Ti2GeC MAX phase (space group P63/mmc) was studied in r2SCAN meta-GGA, where its Re εr at 633 nm wavelength equals 4.9 and its imaginary relative permittivity (2nk) at 633 nm equals 18.
MgZn4InAlO8 (space group #6) (temperature: 300, carriers: electrons, doping: 19) was studied in r2SCAN's bands with HSE06's correction to the gap (without spin-orbit coupling), where its calculated energy gap Eg of the underlying band structure equals 2.95 eV.
Na2S2O7 (space group P-1) was studied in r2SCAN meta-GGA, where its averaged Na self-IFC equals 44 N/m, its averaged S self-IFC equals 1262 N/m and its averaged O self-IFC equals 388 N/m.
Mn3Sn(PO4)6 (space group #1) was studied in r2SCAN+U, where its elastic stiffness C11 equals 125 GPa, its elastic stiffness C12 equals 19.1 GPa, its elastic stiffness C13 equals 48.2 GPa, its elastic stiffness C22 equals 131 GPa, its elastic stiffness C23 equals 52.4 GPa and its elastic stiffness C33 equals 103 GPa.
LaY2Co4Ga2 (space group C2/m) (+2.25% uniaxial strain along [001]) was studied in GAM, where its density of states N(E) averaged over approximately EF ± 0.2 eV equals 1.053 states/eV per atom, its spin polarization near the Fermi level equals -37.59 % and its largest on-site spin moment equals 1.368 μ_B.
Within PBEsol + spin-orbit coupling, YPt2Sn (space group #194) is found to have a free-carrier plasma frequency of 4.4 eV, a root-mean-square Fermi velocity of 0.55 ×10⁶ m/s, a DOS at EF summed over both spin channels of 0.48 per eV per atom, an electron-phonon interaction constant λel-ph of 0.32, a transport EPC parameter of 0.34 and a phonon energy ħω where cumulative λtr(ω) reaches λtr/2 of 11 meV.
Within r2SCAN meta-GGA, YCoRh2B (space group #123) is found to have a plasma energy of 2.96 eV, a root-mean-square Fermi velocity of 3.83 ×10⁵ m/s, a ρ·λ of 24.1 ×10⁻¹⁶ Ω m², a ħω_p,min of 2.70 eV, a highest plasma frequency ωp in any direction of 3.41 eV and a ρ × λ (best axis) of 15.9 ×10⁻¹⁶ Ω m².
The O 1s level in CaV3O8 (space group #12) (reference: IrO2, in space group 136) was studied in r2SCAN meta-GGA, where its ΔBE (initial-state contribution) equals -1.78 eV.
Within r2SCAN+U, Li2CdCoF6 (space group #146) is found to have a convex hull distance ΔE_hull of 39 meV per atom and a crystallographic density Dx of 4.49 g/cm³.
Within r2SCAN meta-GGA, Ni5Al3 (space group #65) (at 600 K) (remark: metallic, and in good metals electrons carry most of the heat; by r2SCAN, their part is 59 W/(m K) at 300 K; the lattice part leaves out scattering by electrons, so may be too high) is found to have a κL,a of 6.2 W/(m·K), a lattice thermal conductivity along [010] of 6.3 W/(m·K) and a κL,c of 5.3 W/(m·K).
Within r2SCAN+rVV10, amorphous SiH (atomic ratio Si:H = 82:18, ρ = 2.229 g/cm³) (remark: a learned potential made the glass; this method failed its lab check; its conductivities tend to be low) is found to have a harmonic Allen-Feldman heat conductivity at 300 K of 0.646 W/(m·K) and a 300 K thermal diffusivity of 0.373 mm²/s.
Within r2SCAN+SOC, MgCd2BiClI2 (space group Pm) is found to have an E_form of -0.78 eV atom⁻¹.
Electrons in Hg2CdSeS2 (space group Cmc21) was studied in HSE06 + spin-orbit coupling, where its Seebeck coefficient at 900 K and a carrier concentration of 1e+18 cm⁻³ equals -324 uV/K and its Seebeck coefficient at 900 K and a carrier concentration of 1e+19 cm⁻³ equals -156 uV/K.
La5Al2Sb (space group #140) was studied in r2SCAN meta-GGA, where its elastic stiffness C11 equals 72.3 GPa, its elastic stiffness C12 equals 35.2 GPa, its elastic stiffness C13 equals 39.6 GPa, its elastic stiffness C33 equals 47.4 GPa, its elastic stiffness C44 equals 27.2 GPa and its elastic stiffness C66 equals 29.8 GPa.
Within r2SCAN+rVV10, AlSi2P (space group #160) is found to have a volume per atom of 20.4 Å³/atom.
Within r2SCAN meta-GGA, Ra2YNbO6 (space group Fm-3m) is found to have a CBM effective mass of 0.76 m₀.
Within r2SCAN+rVV10 shifted to the HSE06 gap, Ca3AsP (space group #14) is found to have a calculated offset of the absorption onset above the band gap of 0.21 eV, a photon energy hν at the 10 per micron onset of direct absorption of 2.30 eV, a direct optical absorption coefficient α at λ = 589 nm of 5.5 per μm and an ideal PCE at 0.5 μm absorber thickness (direct transitions only) of 26.1 %.
Within r2SCAN meta-GGA, the (111) surface of Ba2OsH6 (space group Fm-3m) (18.4 Å film) is found to have a surface ionization potential of 2.65 eV.
Within r2SCAN+rVV10, Fm-3m LaMg3(100) on C2/c Y2MoO6(100) is found to have a shortest film–substrate distance of 1.95 Å and an interfacial dipole of -0.837 eV.
RbAgBiCl6 (space group #5) was studied in r2SCAN+rVV10, where its absolute local spin moment on Ag including SOC equals 0.40 μ_B.
The (10-14) surface plane of LiNO3 (space group #167) (top layer O, then LiNO) was studied in r2SCAN meta-GGA, where its outward relaxation of surface O atoms relative to the slab center equals -0.03 Å.
Cd2NiO3 (space group P-3m1) was studied in r2SCAN meta-GGA, where its total magnetic moment per atom equals 0.33 Bohr magnetons per atom.
Within r2SCAN meta-GGA, Sc4NbRu5 (space group P4/mmm) is found to have a free-carrier plasma frequency of 5.8 eV, a root-mean-square Fermi velocity of 0.65 ×10⁶ m/s, a DOS at EF summed over both spin channels of 0.48 per eV per atom, an electron-phonon interaction constant λel-ph of 0.22, a transport EPC parameter of 0.21 and a phonon energy ħω where cumulative λtr(ω) reaches λtr/2 of 19 meV.
Within r2SCAN+rVV10, InSb2Se (space group R3m) is found to have an absorption cross section per particle volume (C_abs/V) for a small sphere immersed in water, 400 to 700 nm of 11 μm²/μm³ and an absorption cross section per particle volume (C_abs/V) for a small sphere immersed in water, 700 to 1350 nm of 4.3 μm²/μm³.
Within r2SCAN meta-GGA, La4Pt2Ga5 (space group #10) is found to have an average QTAIM charge of La of 1.41 e, an average QTAIM charge of Pt of -1.38 e and an average QTAIM charge of Ga of -0.58 e.
GeSe2 (space group #137) was studied in r2SCAN+rVV10, where its volume per atom equals 25.6 Å³/atom.
Within r2SCAN meta-GGA, Hf2PbC (space group #194) is found to have a crystallographic density Dx of 13.32 g/cm³, an E_compound − E_competing phases of -40 meV per atom, a cohesive energy (E_coh) of 6.51 eV atom⁻¹ and a density of states at the Fermi energy of 0.36 per eV per atom.
Ba2SnGeSe5 (space group #36) was studied in r2SCAN+rVV10, where its elastic stiffness C44 equals 14.9 GPa, its elastic stiffness C55 equals 32.7 GPa and its elastic stiffness C66 equals 23.8 GPa.
Valence-band holes in La6MoO12 (space group #148) was studied in r2SCAN + spin-orbit coupling (remark: The holes are so heavy that they may hop rather than move in bands, which the calculation assumes), where its highest power factor normalised by the relaxation time at 300 K equals 16 ×10¹⁰ W/(m K² s), its highest power factor normalised by the relaxation time at 600 K equals 16 ×10¹⁰ W/(m K² s) and its highest power factor normalised by the relaxation time at 900 K equals 14 ×10¹⁰ W/(m K² s).
Within r2SCAN with HSE06 band edges, Sr3Pd on a-Al2O3 (remark: a learned potential made the glass; doubtful) is found to have a hole barrier height of 5.16 eV.
Within r2SCAN meta-GGA, Nb3Cr8Al (space group #156) is found to have a plasma energy of 2.76 eV, a root-mean-square Fermi velocity of 2.64 ×10⁵ m/s, a ρ·λ of 18.8 ×10⁻¹⁶ Ω m², a ħω_p,min of 2.22 eV, a highest plasma frequency ωp in any direction of 2.99 eV and a ρ × λ (best axis) of 17.4 ×10⁻¹⁶ Ω m².
Within G0W0@r2SCAN, Mg2VO3 (space group #164) (start: r²SCAN) is found to have a fundamental gap from single-shot GW on top of r²SCAN of 2.92 eV, a minimum spin-conserving direct band gap (r2SCAN+G0W0) of 3.18 eV, a CBM spin splitting (G0W0, r²SCAN starting point) of 0.00 eV and a valence band edge spin splitting (G0W0 on r2SCAN) of 0.00 eV.